[MACE-MPA-0+D3(BJ) (machine-learned potential)] As4Se3 [R-3m, rhombohedral]: B_0 = 54 GPa
[r²SCAN with HSE06 band edges] Zn2VN3 [Cmc21], interstitial N, in equilibrium with the phases into which the crystal would decompose: energy of formation for net charge +1 with the electron chemical potential at the VBM = 1.68 eV, energy of formation for net charge 0 with the electron chemical potential at the VBM = 3.11 eV, energy of formation for net charge -1 with the electron chemical potential at the VBM = 4.96 eV
[r²SCAN+rVV10] La(001) on C(111) (diamond structure) (remark: this method failed its lab check): interfacial cleavage energy = 2.09 J/m2, W_adh (upper limit 2 × metal surface energy) = 1.68 J/m2, contact angle = 0 degrees [measured: La on C (graphite): work of adhesion = 1.22 J/m² (1173 K, liquid metal, contact angle)]
[r²SCAN+rVV10] C18H20CuN6O14 [P-1, triclinic]: hull distance = 399 meV/atom, E_coh = 4.71 eV/atom, density = 1.86 g/cm^3
[r²SCAN+rVV10] Li(100) grown on cubic GaN(110): shortest interatomic distance across the interface = 1.92 angstrom, interfacial dipole energy = -1.55 eV
[r2SCAN] SrPdAl5 [P4/mmm, tetragonal]: electric field gradient V_zz at Sr = 1.61 ×10²¹ V/m², asymmetry parameter η of the Sr EFG tensor = 0.00, absolute value of the nuclear quadrupole coupling constant of strontium = 11.9 MHz, highest NQR transition frequency for Sr = 1.98 MHz, electric field gradient V_zz at Pd = -0.94 ×10²¹ V/m², asymmetry parameter η of the Pd EFG tensor = 0.00
[r²SCAN+rVV10] InTe5 [Cm, monoclinic]: C46 = 1.0 GPa
[SevenNet-0 (machine-learned potential)] NbCu3Al2 [P63/mmc, hexagonal] (remark: without LO-TO splitting): maximum zone-center phonon frequency (no LO-TO splitting) = 334 cm^-1
[PBEsol] LiNi2 [Fd-3m, cubic]: frequency of the lowest Γ-point optical mode (negative values denote imaginary frequencies) = 105.3 cm^-1
[HSE06] VNbMoP3 [R3, rhombohedral], under biaxial strain of +1.6% in the (0001) plane: theoretical band gap = 0.00 eV
[PET-OMat-S (machine-learned potential)] Rb2KTlI4 [P2/m] (remark: without LO-TO splitting): maximum zone-center phonon frequency (no LO-TO splitting) = 97 cm^-1
[r2SCAN] HfSn on top of 4H-SiC(0001): interface energy per unit area = 1.30 J/m2
[r2SCAN] Ca2Mg2Zn [Cmc21]: optical absorption per unit volume of a small spherical particle in water between 400 and 700 nm = 26 μm²/μm³, optical absorption per unit volume of a small spherical particle in water between 700 and 1350 nm = 3.6 μm²/μm³
[MGGAC] MgAu2Ga [P63/mmc], (10-10) surface, 11.4 Å film: vacuum work function = 4.16 eV
[r²SCAN+rVV10] Hg2SiTe4 [I-42m, tetragonal]: minimum silicon–tellurium bond distance d_min = 2.52 angstrom, minimum mercury–tellurium bond distance d_min = 2.83 angstrom
[r²SCAN with spin–orbit coupling] La2MgSnO6 [R-3], holes: maximum S²σ/τ at room temperature = 40 ×10¹⁰ W/(m K² s), maximum S²σ/τ at 600 K = 53 ×10¹⁰ W/(m K² s), maximum S²σ/τ at 900 K = 60 ×10¹⁰ W/(m K² s)
[r2SCAN] Sm4HoN5 [I4, tetragonal]: ab-plane hole mass = 0.54 m0, m_h* along c = 0.52 m0
[r²SCAN+rVV10] C8H2Cu2O6 [R-3, rhombohedral]: 2p orbital population per O atom (occupied states) = 4.7, barycentre of the filled part of the O 2p band referenced to the valence band edge E_v = -4.83 eV
[r2SCAN] Ca12Cu6In [Im-3, cubic]: lightness (L*) = 84, CIE 1976 a* coordinate = -6, color parameter b* = 12, chroma in the CIE L*a*b* colour space = 13
[r2SCAN] CaCo2B6 [Immm]: Im ε_inter at ħω = 3 eV = 8.7, Im ε_inter at ħω = 5 eV = 9.7
[PBEsol] MgBeSi2As4 [I-4, tetragonal]: average volume per atom = 21.0 Å^3/atom
[r2SCAN] MoCoP [Pnma, orthorhombic]: B_0 = 265 GPa
[r²SCAN+rVV10] Al2GeTe [R-3m, rhombohedral]: density = 4.01 g/cm^3, energy above the lowest-energy combination of other phases = 24 meV/atom, E_coh = 3.74 eV/atom
[r²SCAN+rVV10] (010) Hf4Zr6Ir9AuGe2Sb8 surface [Cm, monoclinic]: specific surface energy = 1.91 J/m2
[r²SCAN+U] La2NiRhO6 [C2/m]: minimum rhodium–oxygen bond distance d_min = 1.97 angstrom, minimum nickel–oxygen bond distance d_min = 2.03 angstrom, minimum lanthanum–oxygen bond distance d_min = 2.35 angstrom
[r²SCAN with HSE06 band edges] CaSc2TiO6 [R3, rhombohedral], Mn replacing Sc (Mn_Sc), 3a (0, 0, 0.22) (remark: further charges may be stable): (2+/+) level relative to the valence band maximum = 0.69 eV, (2+/+) level's depth below the conduction band minimum = 4.52 eV, (+/0) level relative to the valence band maximum = 2.95 eV, (+/0) level's depth below the conduction band minimum = 2.26 eV, (0/-) level relative to the valence band maximum = 3.33 eV, (0/-) level's depth below the conduction band minimum = 1.87 eV
[HSE06 with spin–orbit coupling] ordered AuTe0.5S0.5 [Cm, monoclinic], n-type conduction: maximum power factor divided by relaxation time at 900 K with a Seebeck coefficient magnitude of at least 100 μV/K = 29 ×10¹⁰ W/(m K² s)
[r²SCAN+U] BiMg30MnO32 [P4/mmm]: mean Bader atomic volume of bismuth = 17.9 Å3, mean Bader atomic volume of magnesium = 4.6 Å3, mean Bader atomic volume of manganese = 9.2 Å3, mean Bader atomic volume of oxygen = 14.3 Å3
[r2SCAN] ScHf2Pt9 [P4/mmm]: resistivity–mean free path product along the worst axis = 25.5 ×10⁻¹⁶ Ω m²
[r²SCAN+rVV10] NaBiGe2Cl8 [P-1, triclinic]: E_form = -1.22 eV/atom
[PET-OMat-S (machine-learned potential)] BaSrCdAs2 [Cmc21]: frequency of the lowest Γ-point optical mode (negative values denote imaginary frequencies) = 58.58 cm^-1
[r2SCAN] YAg2Zn3 [P6/mmm, hexagonal]: modulus of rigidity = 42.8 GPa, E = 112 GPa, negative ratio of transverse to axial strain = 0.30, density = 7.74 g/cm^3, bulk modulus = 94.8 GPa, Ranganathan–Ostoja-Starzewski anisotropy index = 0.14